First-principles data

[DFT (r2SCAN)] CuSi3Sr2Zn4 in P-4m2, #115: d_NN(Cu–Zn) = 2.50 Å, d_NN(Zn–Si) = 2.50 Å, d_NN(Sr–Si) = 3.21 Å
[DFT (r2SCAN)] CePdAl3 in I4mm: plasma frequency = 3.17 eV, Fermi-surface rms average of v_F = 3.25 ×10⁵ m/s, bulk resistivity × electron mean free path = 17.6 ×10⁻¹⁶ Ω m², minimum plasma energy ħω_p = 2.76 eV, maximum plasma energy ħω_p = 3.36 eV, ρλ along the most favorable axis = 16.6 ×10⁻¹⁶ Ω m²
[r2SCAN+D3(BJ)-ATM] C22H32O4 in P-1, #2: average electron effective mass = 1.00 m0
[DFT (r2SCAN)] C3Ga3Hf2Mn4 in C2/c, #15: average Hf Bader charge = 1.78 e, average Mn Bader charge = 0.74 e, average Ga Bader charge = -0.53 e, average C Bader charge = -1.64 e